We ran r2SCAN on Sr4Sb6O19 in I23 and found that its volume of the unit cell (58 atoms) is 825.9 Å³. When SnTe in Pnma is calculated with rev-vdW-DF2, the cell volume V is 256.8 Å³ and the number of formula units Z is 4. When alpha-AgGaO2 in R-3m is calculated with r2SCAN+rVV10, the volume of the unit cell (hexagonal axes) is 142.1 Å³ and the number of formula units Z is 3. We ran r2SCAN+rVV10 on Pb3Sn2GeTe6 in P-3m1 and found that its cell volume (Z = 1) is 383.6 Å³. We ran r2SCANh on Ca2YH7 in I4/mmm and found that its conventional cell volume (20 atoms) is 220.6 Å³ and its volume per atom is 11.03 Å³. When BaCa3Cu4N4 in P-42m is calculated with r2SCAN, the unit-cell volume is 195.2 Å³ and the number of formula units Z is 1. When V2Pd in Cmcm is calculated with r2SCAN, the unit cell volume (12 atoms) is 164.9 Å³. When YAuOSe in Cmme is calculated with r2SCAN, the unit cell volume (16 atoms) is 300.9 Å³.